Computed values

At the r2SCAN level, SrSO₄ (strontium sulphate) in P6₄22 shows a rms displacement along one axis at 0 K (Sr) of 0.042 Å, a rms displacement along one axis at 0 K (S) of 0.045 Å and a rms displacement along one axis at 0 K (O) of 0.065 Å.
According to r2SCAN, Ba2ErCu3O6 in P4/mmm has a rms displacement along one axis at 0 K (Ba) of 0.037 Å, a rms displacement along one axis at 0 K (Er) of 0.031 Å, a rms displacement along one axis at 0 K (Cu) of 0.042 Å and a rms displacement along one axis at 0 K (O) of 0.060 Å.